When Rb3ZnBr5 (Pnma) is calculated with r²SCAN+rVV10, the constant-volume heat capacity (Cv, 50 K) is 144.0 J/(mol K), the constant-volume heat capacity (Cv, 100 K) is 191.7 J/(mol K), the constant-volume heat capacity (Cv, 200 K) is 214.2 J/(mol K), the constant-volume heat capacity (Cv, 298 K) is 219.6 J/(mol K), the constant-volume heat capacity (Cv, 600 K) is 223.2 J/(mol K) and the constant-volume heat capacity (Cv, 1000 K) is 224.1 J/(mol K).
We ran r²SCAN, quasi-harmonic to first order, at constant pressure, with the electrons' part, if any on TlRaO3 (I4/mcm) and found that its CP (r²SCAN, T = 300 K) is 118.0 J/(mol K).
When TmWO4Cl (P-1) is calculated with r²SCAN, the S_vib(50 K) is 18.9 J/(mol K), the S_vib(100 K) is 57.4 J/(mol K), the S_vib(200 K) is 125.3 J/(mol K), the S_vib(298 K) is 176.4 J/(mol K), the S_vib(600 K) is 281.4 J/(mol K) and the S_vib(1000 K) is 366.1 J/(mol K).
When Mg2CoRuP2 (Ibam) is calculated with r²SCAN, the distance to the convex hull is 81 meV atom⁻¹, the cohesive energy per atom is 4.11 eV/atom, the density of states at the Fermi level is 0.48 per eV per atom, the unenhanced Sommerfeld coefficient γ is 6.78 mJ/(mol K²) and the theoretical density is 5.08 g/cc.
When Zr4TiSiSb2 (I4/mcm) is calculated with r²SCAN, the distance to the convex hull is 0.0 meV atom⁻¹, the cohesive energy per atom is 5.52 eV/atom, the density of states at the Fermi level is 0.68 per eV per atom, the unenhanced Sommerfeld coefficient γ is 12.72 mJ/(mol K²), the theoretical density is 7.03 g/cc and the heat of formation with spin-orbit effects included is -0.864 eV/atom.
When Zr2V2Ru (I4/mmm) is calculated with r²SCAN, the distance to the convex hull is 66 meV atom⁻¹, the cohesive energy per atom is 5.66 eV/atom, the density of states at the Fermi level is 0.66 per eV per atom, the unenhanced Sommerfeld coefficient γ is 7.75 mJ/(mol K²) and the theoretical density is 7.42 g/cc.
When ordered TiTe1.25S0.75 (Cm) is calculated with PBEsol+DMFT, the Sommerfeld coefficient is 2.895 mJ/(mol K²).
When Ni2Pd7 (Fmmm) is calculated with PBEsol+DMFT, the Sommerfeld coefficient is 54.342 mJ/(mol K²).
When AgHfSi2O7 (C2) is calculated with r²SCAN, the constant-volume heat capacity (Cv, 50 K) is 35 J/(mol K), the constant-volume heat capacity (Cv, 100 K) is 81 J/(mol K), the constant-volume heat capacity (Cv, 200 K) is 148 J/(mol K), the constant-volume heat capacity (Cv, 298 K) is 189 J/(mol K), the constant-volume heat capacity (Cv, 600 K) is 243 J/(mol K) and the constant-volume heat capacity (Cv, 1000 K) is 262 J/(mol K).
We ran r²SCAN on ordered Hf0.5Zr0.5Ga (I41md) and found that its distance to the convex hull is 0.0 meV atom⁻¹, its cohesive energy per atom is 5.10 eV/atom, its density of states at the Fermi level is 0.43 per eV per atom, its unenhanced Sommerfeld coefficient γ is 2.02 mJ/(mol K²), its theoretical density is 9.03 g/cc and its heat of formation with spin-orbit effects included is -0.664 eV/atom.
We ran r²SCAN on Y6RhS4 (Cmcm) and found that its distance to the convex hull is 0.0 meV atom⁻¹, its cohesive energy per atom is 5.65 eV/atom, its density of states at the Fermi level is 0.43 per eV per atom, its unenhanced Sommerfeld coefficient γ is 11.1 mJ/(mol K²) and its theoretical density is 5.09 g/cc.
When Ca2Ni6SnC (R-3m) ((0001) biaxial strain, ε = -2.4%) is calculated with PBEsol+DMFT, the Sommerfeld coefficient is 13.86 mJ/(mol K²).